Within r2SCAN+rVV10, BiGdTe3 (R3m, No. 160) is found to have a barrier to sliding of 3.18 meV/Å² and a barrier to sliding, at the harder gap if there are two of 3.18 meV/Å².